K3 Na1 S8 U3 [R-3m, no. 166] by r2SCAN+rVV10 shifted to the HSE06 gap => calculated onset above band gap 0.13 eV, onset of direct absorption at 10 per μm 2.54 eV, direct absorption at 589 nm 0.00 per μm, efficiency of an ideal solar cell 0.5 μm thick by direct absorption 12.1 %
Li3Pm2TbSe6 [C2/m] by r2SCAN shifted to the HSE06 gap (remark: 4f levels left out) => calculated onset above band gap 1.05 eV, onset of direct absorption at 10 per μm 3.32 eV, direct absorption at 589 nm 0.00 per μm, efficiency of an ideal solar cell 0.5 μm thick by direct absorption 1.7 %
ScCmSe₃ [Cmcm, no. 63] by r2SCAN shifted to the HSE06 gap => calculated onset above band gap 0.87 eV, onset of direct absorption at 10 per μm 2.59 eV, direct absorption at 589 nm 4.6 per μm, efficiency of an ideal solar cell 0.5 μm thick by direct absorption 12.5 %
Ba1 Bi1 Li1 [P6₃/mmc, no. 194] by r2SCAN+rVV10 shifted to the HSE06 gap => calculated onset above band gap 0.11 eV, onset of direct absorption at 10 per μm 1.90 eV, direct absorption at 589 nm 21 per μm, efficiency of an ideal solar cell 0.5 μm thick by direct absorption 28.7 %
Bi1 Li1 Sn1 Te3 [P3m1, no. 156] by r2SCAN shifted to the HSE06 gap+SOC => calculated onset above band gap 0.14 eV, onset of direct absorption at 10 per μm 0.98 eV, direct absorption at 589 nm 64 per μm, efficiency of an ideal solar cell 0.5 μm thick by direct absorption 1.0 %
Cd2 Hg1 S3 [Cmc2₁, no. 36] by r2SCAN+rVV10 shifted to the HSE06 gap => calculated onset above band gap 0.03 eV, onset of direct absorption at 10 per μm 2.92 eV, direct absorption at 589 nm 5.8 per μm, efficiency of an ideal solar cell 0.5 μm thick by direct absorption 28.9 %
CuFe3(PO4)4 [Pm] by r2SCAN+U shifted to the HSE06 gap => calculated onset above band gap 0.02 eV, onset of direct absorption at 10 per μm 1.58 eV, direct absorption at 589 nm 12 per μm, efficiency of an ideal solar cell 0.5 μm thick by direct absorption 32.8 %
Cs2 O2 Pt1 Rb1 [Pnnm, no. 58] by r2SCAN+rVV10 shifted to the HSE06 gap => calculated onset above band gap 0.09 eV, onset of direct absorption at 10 per μm 1.72 eV, direct absorption at 589 nm 0.40 per μm, efficiency of an ideal solar cell 0.5 μm thick by direct absorption 13.2 %
O2 S3 Sb4 [P-1, no. 2] by r2SCAN+rVV10 shifted to the HSE06 gap => calculated onset above band gap 0.16 eV, onset of direct absorption at 10 per μm 2.09 eV, direct absorption at 589 nm 11 per μm, efficiency of an ideal solar cell 0.5 μm thick by direct absorption 27.5 %
Al2 Ba2 Ca1 Sb4 [C2/m, no. 12] by r2SCAN+rVV10 shifted to the HSE06 gap => calculated onset above band gap 0.22 eV, onset of direct absorption at 10 per μm 1.66 eV, direct absorption at 589 nm 19 per μm, efficiency of an ideal solar cell 0.5 μm thick by direct absorption 5.4 %
Ag3 F1 S1 [P2₁/c, no. 14] by r2SCAN shifted to the HSE06 gap => calculated onset above band gap 0.45 eV, onset of direct absorption at 10 per μm 1.96 eV, direct absorption at 589 nm 15 per μm, efficiency of an ideal solar cell 0.5 μm thick by direct absorption 20.6 %
As1 Cl1 Se2 Sr4 [I4/mmm, no. 139] by r2SCAN+rVV10 shifted to the HSE06 gap => calculated onset above band gap 0.07 eV, onset of direct absorption at 10 per μm 2.85 eV, direct absorption at 589 nm 2.0 per μm, efficiency of an ideal solar cell 0.5 μm thick by direct absorption 22.2 %